First-principles data

Calculations on Co4Ni3Cu (#47) with r2SCAN+rVV10 (remark: another spin order may be lower) yield a net magnetic moment of 9.52 μB per formula unit. Calculations on GdVB4 (#55) with DFT-r2SCAN yield a net magnetic moment of 6.91 μB per formula unit. Calculations on NaCaMg4Cr4Si5O20(AsO4) (#120) with r2SCANh yield a net magnetic moment of 0.00 μB per formula unit. Calculations on BeScNS (#186) with r2SCAN+rVV10 yield a net magnetic moment of 0.00 μB per formula unit.